{"compound": "Mg4SSe3", "space_group": "Pmn21, #31", "system": "electron transport", "method": "HSE06 + spin-orbit coupling", "Seebeck coefficient α for a doping density of 1e+18/cm³ at 900 K [uV/K]": -445, "Seebeck coefficient α for a doping density of 1e+19/cm³ at 900 K [uV/K]": -252, "Seebeck coefficient α for a doping density of 1e+20/cm³ at 900 K [uV/K]": -94}
{"compound": "O6Sb2W", "space_group": "P21, #4", "method": "r²SCAN", "average Bader volume of W [Å³]": 8.9, "average Bader volume of Sb [Å³]": 19.1, "average Bader volume of O [Å³]": 13.6}
{"compound": "cadmium beryllium selenide CdBeSe2", "space_group": "Pmn21, #31", "method": "r²SCAN", "mean Bader effective charge QB of Cd [e]": 0.81, "mean Bader effective charge QB of Be [e]": 1.64, "mean Bader effective charge QB of Se [e]": -1.22}
{"compound": "FeSi-type GeRu", "system": "electron transport", "method": "HSE06 + spin-orbit coupling", "Seebeck coefficient α for a doping density of 1e+18/cm³ at 600 K [uV/K]": 9, "Seebeck coefficient α for a doping density of 1e+19/cm³ at 600 K [uV/K]": -315, "Seebeck coefficient α for a doping density of 1e+20/cm³ at 600 K [uV/K]": -424, "Seebeck coefficient α for a doping density of 1e+21/cm³ at 600 K [uV/K]": -232}
{"compound": "niobium vanadium selenide NbVSe6", "space_group": "Pm, #6", "method": "r2SCAN+rVV10", "shear modulus μ [GPa]": 25, "tensile modulus [GPa]": 62}
{"compound": "rubidium potassium sodium iodide Rb2KNaI4", "space_group": "P2/m, #10", "method": "r2SCAN+rVV10", "Na quadrupolar coupling constant CQ (absolute value) [MHz]": 0.284, "maximum sodium nuclear quadrupole resonance (NQR) frequency [MHz]": 0.142}
{"compound": "InGaAl2P4", "space_group": "Amm2", "system": "-0.5% biaxial strain in the (001) plane", "method": "GFN1-xTB (tight binding)", "strain-induced change in total energy [meV/atom]": 0.343, "average of the two in-plane principal stresses (tension taken as positive) [GPa]": -0.487}
{"compound": "corundum-type In2O3", "space_group": "R-3c, #167", "system": "hole transport", "method": "r2SCAN + spin-orbit coupling", "Seebeck coefficient α for a doping density of 1e+18/cm³ at room temperature [uV/K]": 805, "Seebeck coefficient α for a doping density of 1e+19/cm³ at room temperature [uV/K]": 607, "Seebeck coefficient α for a doping density of 1e+20/cm³ at room temperature [uV/K]": 409, "Seebeck coefficient α for a doping density of 1e+21/cm³ at room temperature [uV/K]": 214}
{"compound": "LiNbO3-type MnO3Sn", "method": "r2SCAN+U", "phonon free energy Fph(50 K) [meV/atom]": 63, "phonon free energy Fph(100 K) [meV/atom]": 61, "phonon free energy Fph(200 K) [meV/atom]": 53, "phonon free energy Fph(298 K) [meV/atom]": 36, "phonon free energy Fph(600 K) [meV/atom]": -51, "phonon free energy Fph(1000 K) [meV/atom]": -223}
{"compound": "HfTaCd", "space_group": "P4/nmm", "system": "on the lattice of HfTaAg", "method": "LAK", "density of states within about 0.2 eV of the Fermi energy [states/eV per atom]": 0.587}
{"compound": "Zr-Ag-Au compound Zr2AgAu", "space_group": "P4mm, #99", "method": "r²SCAN", "absorptive part of the interband relative permittivity at 0.5 eV": 7.2, "absorptive part of the interband relative permittivity at 0.75 eV": 7.5, "absorptive part of the interband relative permittivity at 1 eV": 23, "absorptive part of the interband relative permittivity at 1.25 eV": 30, "absorptive part of the interband relative permittivity at 1.5 eV": 25, "absorptive part of the interband relative permittivity at 2 eV": 27}
{"compound": "KNa2CoO4", "space_group": "I-42m", "method": "r2SCAN+U", "Vzz at the O nucleus [×10²¹ V/m²]": 8.02, "O-site field-gradient asymmetry parameter": 0.56, "O quadrupolar coupling constant CQ (absolute value) [MHz]": 4.97, "maximum oxygen nuclear quadrupole resonance (NQR) frequency [MHz]": 1.41}
{"compound": "Ga5NAs3Sb", "space_group": "R3m", "method": "HSE06", "remark": "doubtful: it includes the strain energy of another functional's geometry", "ΔEf [eV/atom]": -0.18}
{"compound": "potassium chromium oxide K2Cr2O7", "space_group": "C2/c, #15", "method": "r²SCAN", "mean onsite force constant of the potassium atoms [N/m]": 35, "mean onsite force constant of the chromium atoms [N/m]": 994, "mean onsite force constant of the oxygen atoms [N/m]": 279}
{"compound": "ZnSe(110)/WS2(0001) interface", "method": "r2SCAN+rVV10", "work of separation per unit area [J/m²]": 0.23, "shortest nearest-neighbour distance across the interface [Å]": 3.42, "interfacial dipole [eV]": 0.01}
{"compound": "barium hafnium fluoride Ba3HfF10", "space_group": "Cmcm, #63", "system": "Nb atom occupying a Hf lattice site (NbHf)", "method": "r2SCAN with HSE06 band edges", "zero-phonon line for hole capture in charge state 0 [eV]": 4.91, "Franck-Condon shift dFC for capture of a hole by a center of charge 0 [eV]": 1.29, "⟨ħω⟩ (h⁺ capture, initial q = 0) [meV]": 55, "lower bound to the Huang-Rhys S factor for hole capture at a centre in charge state 0": 23.5, "classical barrier for nonradiative hole capture in charge state 0 [eV]": 2.54, "peak emission energy Eem for hole capture at charge 0 (if radiative) [eV]": 3.62}
{"compound": "Co-Fe compound CoFe3", "space_group": "R-3m, #166", "method": "LDA", "remark": "doubtful: it includes the strain energy of another functional's geometry", "ΔEf [eV/atom]": 0.03}
{"compound": "Mn-V-Rh compound MnVRh2", "space_group": "P4/mmm, #123", "system": "m/n superlattice, m = 3, n = 3", "method": "PBEsol", "remark": "not the ground state", "crystal density [g/cm3]": 9.870, "mean nearest-neighbour (NN) spacing [Å]": 2.606, "lattice parameter a [Å]": 2.722, "lattice parameter c [Å]": 21.24, "average nearest-neighbor distance around V (CN = 12) [Å]": 2.657, "average nearest-neighbor distance around Mn (CN = 12) [Å]": 2.644}
{"compound": "Al2Cu2NbPd2Ti", "space_group": "P-4m2, #115", "method": "r²SCAN", "crystal density [g/cm3]": 7.631, "mean nearest-neighbour (NN) spacing [Å]": 2.647, "lattice parameter a [Å]": 4.291, "⟨d⟩ from the Nb site to its 14 NNs [Å]": 2.860}
{"compound": "Sr2Ge(001)/RuAl2(101) interface", "method": "r2SCAN+rVV10", "work of separation per unit area [J/m²]": 1.64, "shortest nearest-neighbour distance across the interface [Å]": 2.71, "interfacial dipole [eV]": -2.69}
{"compound": "Sc-Zn-In compound Sc2Zn3In3", "space_group": "Pmmm, #47", "method": "r²SCAN", "per-atom electron population of the occupied In(5p) states": 2.7, "EF-referenced center of mass of the occupied In 5p partial DOS [eV]": -3.03}
{"compound": "F6Hg3Se2U", "space_group": "C2/m, #12", "method": "r2SCAN+rVV10", "energy above the hull (EAH) [meV/atom]": 39, "cohesive energy [eV/atom]": 3.76, "crystal density [g/cm3]": 7.57, "heat of formation with spin-orbit effects included [eV/atom]": -2.190}
{"compound": "Ag2FO3V", "space_group": "P21/c, #14", "method": "r²SCAN", "ΔEf [eV/atom]": -1.68}
{"compound": "gadolinium actinium vanadium oxide Gd3AcV4O16", "space_group": "C222, #21", "method": "r²SCAN", "magnetic moment per atom [μB/atom]": 0.29}
{"compound": "film of Fe(110) on MgSiN2(100)", "method": "r2SCAN+rVV10", "remark": "this method failed its lab check", "interface separation energy [J/m²]": 2.60, "min(W_sep, 2γ_metal) [J/m²]": 2.60, "contact angle θ [°]": 95}
{"compound": "Hf2Ta3Nb2C7", "space_group": "I4mm", "system": "B substituting for C (site 6 of 7), 14.3% B", "method": "r²SCAN", "density of states within about 0.4 eV of the Fermi energy [states/eV per atom]": 0.293}
{"compound": "calcium scandium sulfide CaSc4S6", "space_group": "Cmcm, #63", "method": "r²SCAN", "absorptive part of the interband relative permittivity at 3 eV": 3.6, "absorptive part of the interband relative permittivity at 5 eV": 6.7}
{"compound": "B2CRh2U", "space_group": "I4/mmm, #139", "method": "r²SCAN", "L*": 79, "CIELAB a*": 0.00, "CIELAB b* (+ yellow, − blue)": 3, "CIELAB chroma": 3}
{"compound": "BaTe3(001)/SiO2(110) [I-42d] interface", "method": "r2SCAN+rVV10", "shortest nearest-neighbour distance across the interface [Å]": 2.40}
{"compound": "TaO2(100)/cubic CdS(110) interface", "method": "r2SCAN+rVV10", "remark": "this method failed a lab check: work of separation", "work of separation per unit area [J/m²]": 0.36}
{"compound": "CsMnCr(CN)6", "space_group": "F-43m", "method": "r²SCAN", "ΔEf [eV/atom]": -0.05}
{"compound": "BaAlGaPo4", "space_group": "I222", "method": "HSE06", "lowest optical phonon frequency at Γ (imaginary shown as negative) [1/cm]": 21.28}